Computed values

hexagonal AuAgK₂Se₂ (P-6m2); DFT (PBEsol); heat of formation -0.65 eV per atom